When amorphous Si<sub>0.94</sub>P<sub>0.06</sub>O<sub>2.03</sub> is calculated with r2SCAN meta-GGA (remark: a learned potential made the glass), the static dielectric constant is 3.867.

When amorphous In<sub>0.81</sub>Zn<sub>0.19</sub>O<sub>1.405</sub> is calculated with r2SCAN meta-GGA (remark: a learned potential made the glass), the static dielectric constant is 15.821.